Calculated properties

* Sr2Ge (Fm-3m), element: Ge: r²SCAN, harmonic upper edge divided by lower edge of the lowest-frequency gap in the r2SCAN phonon spectrum (set to 1 without a gap) 1, ZPVE (r²SCAN) 19.1 meV/atom, r2SCAN vibrational entropy at 298 K 132.6 J/(mol K), germanium phonon band centre ω<sub>av</sub> (r2SCAN) 115 1/cm, average force constant of the Ge atoms from the r2SCAN meta-GGA 60 N/m, one-dimensional root-mean-square displacement of germanium at 0 K from r2SCAN 0.0472 Å
* monoclinic TlV<sub>3</sub>O<sub>8</sub> (P2<sub>1</sub>/m): r²SCAN, harmonic upper edge divided by lower edge of the lowest-frequency gap in the r2SCAN phonon spectrum (set to 1 without a gap) 1.19, ZPVE (r²SCAN) 72.5 meV/atom, r2SCAN vibrational entropy at 298 K 262 J/(mol K)
* rhombohedral MgSiO<sub>3</sub> (R32): r²SCAN, harmonic upper edge divided by lower edge of the lowest-frequency gap in the r2SCAN phonon spectrum (set to 1 without a gap) 1, ZPVE (r²SCAN) 93.0 meV/atom, r2SCAN vibrational entropy at 298 K 53.5 J/(mol K); vs experimental value: MgSiO3 (phase not stated): standard entropy = 16.2 cal/(mol K) (298 K)
* monoclinic NaCa<sub>3</sub>AlAs<sub>2</sub>Se<sub>2</sub> (P2/m): r²SCAN+rVV10, harmonic upper edge divided by lower edge of the lowest-frequency gap in the r2SCAN phonon spectrum (set to 1 without a gap) 1, ZPVE (r²SCAN) 31.9 meV/atom, r2SCAN vibrational entropy at 298 K 294.3 J/(mol K)